Simulation summary

Within r2SCAN+rVV10 and r2SCAN, triclinic RhPS$_4$ [P$\bar{1}$] is found to have a band center of the strongest IR absorption of 629 cm^-1, an integrated intensity of the strongest infrared absorption band of 823 km/mol, an infrared intensity sum of 1476 km/mol and a highest polar LO phonon frequency of 656 cm^-1.